Formula & Space group & System & Method & Result & observed \\
\hline
BaLiBr$_{3}$ & P$\bar{6}$2c, #190 & - & DFT-r2SCAN & magnetic moment 0.0 μB/atom & - \\
In$_{2}$Au & Fm$\bar{3}$m, #225 & +2% strain applied along the [110] axis & DFT-r2SCAN & electron-phonon resistivity at 300 K 8 uOhm cm & unstrained In2Au (Fm-3m): resistivity = 6.3 μΩ cm (273 K) \\
CsAg3O2 & P-3m1 & - & DFT-HSE06 & calculated E$_{g}$^dir 2.72 eV & - \\
BePd & Pm-3m & on the lattice of BeNi & DFT-PBE & electronic DOS in a window of about ±0.2 eV centered on the Fermi energy 0.293 states/eV per atom; average Fermi velocity 6.782 10⁵ m/s & - \\
Si$_{3}$H$_{3}$OBr$_{7}$·2H$_{2}$O & P1, #1 & - & DFT-HSE06 & calculated bandgap 5.4 eV & - \\
FeMn$_{2}$LiO$_{6}$ & R3, #146 & - & derived from r2SCAN+U and from harmonic phonons (PBEsol) & volumetric heat capacity at 298 K (PBEsol, harmonic approximation) 3.23 MJ/(m³·K) & - \\
WMoIrCu & Pmm2 & - & PET-OMat-S (machine-learned potential) & enthalpy of formation 0.0 eV per atom & - \\
Ge3Si2O(PO4)6 & P-31c & - & DFT-r2SCAN & enthalpy of formation -2.3 eV per atom & - \\
LaRh3B2 & P6/mmm & - & DFT-PBEsol & product of resistivity and electron mean free path along the c direction 5.094 10⁻¹⁶ Ω m² & - \\
wurtzite BP & P63mc & +2% biaxial strain in the (0001) plane, other dimensions held & PET-OMAD-S (machine-learned potential) & lowest zone-center optical phonon frequency (negative if imaginary) 189.6 1/cm & - \\
V$_{2}$ScB$_{4}$C & R$\bar{3}$m, #166 & - & DFT-r2SCAN & magnetic moment 0.0 μB/atom & - \\
chalcopyrite ZnSiAs$_{2}$ & - & - & r2SCAN+rVV10 & ρ$_{calc}$ 4.75 g/cc; decomposition energy (negative if stable) -112 meV/atom; cohesive energy of the solid 3.42 eV per atom & density = 4.72 g/cm³ (chalcopyrite, 298 K, X-ray) \\